Computed values

Formula & Space group & System & experimental value & Functional & Remark & Magnetic moment [μB/atom] \\
\hline
MgFe4(PO4)4 & Pm & - & - & r2SCAN+U & - & 0.08 \\
In2O3 & Pnma, No. 62 & - & - & r2SCAN+rVV10 & - & 0.00 \\
InNb3O9 & Cc & - & - & r2SCAN+rVV10 & - & 0.00 \\
delafossite-type NdCuO2 & - & - & - & optB86b-vdW & 4f moments left out & 0.00 \\
MnRu & Pm-3m & on the lattice of MnFe & - & MGGAC & - & 1.54 \\
PbFCl-type EuBrF & - & - & - & r2SCAN & - & 2.33 \\
ZrV2S4 & Cm & on the lattice of ZrV2Se4 & - & r2SCAN & - & 0.00 \\
MnFe3SiTe2Cl2 & P3m1, No. 156 & - & - & r2SCAN & the magnetic order is undecided & 0.20 \\
AuF3 & R-3c, No. 167 & - & - & r2SCAN & - & 0.00 \\
SO & C2221, No. 20 & - & - & r2SCAN+rVV10 & - & 0.00 \\
Mg4Al2Te7 & Cc & - & - & r2SCAN & - & 0.00 \\
Heusler MnPd2Sn & - & - & saturation moment per atom = 1.05 μB (ground state) & LDA & - & 0.98 \\
Sn3As4 & R-3m, No. 166 & - & - & PBEsol & - & 0.00 \\
Cs3AgZnGaSb3 & P-6, No. 174 & - & - & r2SCAN+rVV10 & - & 0.00 \\
C14H24Cu2O18 & P-1, No. 2 & - & - & r2SCAN+rVV10 & - & 0.02 \\
Al5Ge & Cmmm & - & - & r2SCAN & - & 0.00 \\